First-principles data

BaNbO3 [P63/mmc] by PBEsol+DMFT → electronic specific heat coefficient 4.125 mJ/(mol K²)
NiRh3Al8 [No. 221] by PBEsol+DMFT → electronic specific heat coefficient 12.83 mJ/(mol K²)
LaRuC2 [No. 63], +4.5% [001]/[100] shear strain by PBEsol+DMFT → electronic specific heat coefficient 5.812 mJ/(mol K²)
MgCoGa [No. 107], in the MgRuGa lattice by PBEsol+DMFT → electronic specific heat coefficient 19.779 mJ/(mol K²)
MgPtPd2 [P4/mmm] by PBEsol+DMFT → electronic specific heat coefficient 7.304 mJ/(mol K²)
MoVSSe3 [P3m1] by PBEsol+DMFT → electronic specific heat coefficient 14.634 mJ/(mol K²)
LaPdIrGe2 [No. 119] by PBEsol+DMFT → electronic specific heat coefficient 11.025 mJ/(mol K²)
Ti4ZnInO2 [P-6m2], +2.4% biaxial strain in the (10-10) plane, other dimensions held by PBEsol+DMFT → electronic specific heat coefficient 21.936 mJ/(mol K²)
NbNS [No. 71] by PBEsol+DMFT → electronic specific heat coefficient 2.634 mJ/(mol K²)
Ti3Au2In [No. 123] by PBEsol+DMFT → electronic specific heat coefficient 26.742 mJ/(mol K²)
Ti6GaN [No. 148] by PBEsol+DMFT → electronic specific heat coefficient 25.024 mJ/(mol K²)
Ba2Mn2FeCoP4 [No. 21] by PBEsol+DMFT → electronic specific heat coefficient 23.14 mJ/(mol K²)